Computed values

Q: What does DFT-r2SCAN give for Y4RuGe8 (Pmm2)?
A: The field gradient Vzz (Ru) is 3.66 ×10²¹ V/m², the field gradient's asymmetry (Ru) is 0.18, the quadrupole coupling size (Ru) is 40.7 MHz and the highest NQR line (Ru) is 12.1 MHz.

Q: What does r2SCAN+rVV10 give for C14H18Ag2I4N2 (P-1)?
A: The field gradient Vzz (Ag) is -1.42 ×10²¹ V/m², the field gradient's asymmetry (Ag) is 0.82, the field gradient Vzz (N) is -1.80 ×10²¹ V/m², the field gradient's asymmetry (N) is 0.18, the quadrupole coupling size (N) is 0.889 MHz and the highest NQR line (N) is 0.708 MHz.

Task: estimate the DFT-r2SCAN result for Pd6PtBi (P4/mmm).
Answer: field gradient Vzz (Bi) -1.03 ×10²¹ V/m², field gradient's asymmetry (Bi) 0.00, quadrupole coupling size (Bi) 10.5 MHz and highest NQR line (Bi) 1.75 MHz

Q: What does DFT-r2SCAN give for TiTaMn4 (F-43m)?
A: The field gradient Vzz (Ti) is 1.02 ×10²¹ V/m², the field gradient's asymmetry (Ti) is 0.00, the quadrupole coupling size (Ti) is 6.08 MHz, the highest NQR line (Ti) is 1.30 MHz, the field gradient Vzz (Ta) is -1.04 ×10²¹ V/m² and the field gradient's asymmetry (Ta) is 0.00.

Task: estimate the DFT-r2SCAN result for HfNiZn2 (Cmcm).
Answer: field gradient Vzz (Hf) 13.2 ×10²¹ V/m², field gradient's asymmetry (Hf) 0.41, quadrupole coupling size (Hf) 1079 MHz, highest NQR line (Hf) 227 MHz, field gradient Vzz (Ni) 3.19 ×10²¹ V/m² and field gradient's asymmetry (Ni) 0.34

Q: What does DFT-r2SCAN give for Pd3GaSn (P21/m)?
A: The field gradient Vzz (Ga) is -5.09 ×10²¹ V/m², the field gradient's asymmetry (Ga) is 0.95, the quadrupole coupling size (Ga) is 21.0 MHz, the highest NQR line (Ga) is 12.0 MHz, the field gradient Vzz (Sn) is -12.3 ×10²¹ V/m² and the field gradient's asymmetry (Sn) is 0.10.

Q: What does DFT-r2SCAN give for LaGdZn2As2O2 (P4mm)?
A: The field gradient Vzz (O) is -1.04 ×10²¹ V/m², the field gradient's asymmetry (O) is 0.14, the quadrupole coupling size (O) is 0.645 MHz and the highest NQR line (O) is 0.193 MHz.

Task: estimate the DFT-r2SCAN result for CaCu2Al2 (P4/nmm).
Answer: field gradient Vzz (Ca) 0.73 ×10²¹ V/m², field gradient's asymmetry (Ca) 0.00, quadrupole coupling size (Ca) 0.723 MHz and highest NQR line (Ca) 0.155 MHz

Task: estimate the r2SCAN+rVV10 result for RbAgH2Cl4 (I222).
Answer: field gradient Vzz (Rb) 2.98 ×10²¹ V/m², field gradient's asymmetry (Rb) 0.24, quadrupole coupling size (Rb) 9.60 MHz, highest NQR line (Rb) 4.85 MHz, field gradient Vzz (Ag) 7.99 ×10²¹ V/m² and field gradient's asymmetry (Ag) 0.49

Q: What does r2SCAN+rVV10 give for CsPt2Se3 (R-3m)?
A: The field gradient Vzz (Cs) is -7.68 ×10²¹ V/m², the field gradient's asymmetry (Cs) is 0.00, the quadrupole coupling size (Cs) is 0.637 MHz, the highest NQR line (Cs) is 0.137 MHz, the field gradient Vzz (Se) is -11.2 ×10²¹ V/m² and the field gradient's asymmetry (Se) is 0.45.

Task: estimate the DFT-r2SCAN result for NbPtZn (P63/mmc).
Answer: field gradient Vzz (Zn) 2.39 ×10²¹ V/m², field gradient's asymmetry (Zn) 0.00, quadrupole coupling size (Zn) 7.05 MHz and highest NQR line (Zn) 2.11 MHz

Task: estimate the r2SCAN+rVV10 result for La4N2Te2Se (C2/m).
Answer: field gradient Vzz (Se) -5.12 ×10²¹ V/m² and field gradient's asymmetry (Se) 0.75